- Te2S [C2, #5]: r2SCAN+rVV10 energy above the lowest-energy combination of other phases 19 meV atom⁻¹
- BeSiN2 (beryllium silicon nitride) [P-4m2, #115]: PBE energy above the lowest-energy combination of other phases 8 meV atom⁻¹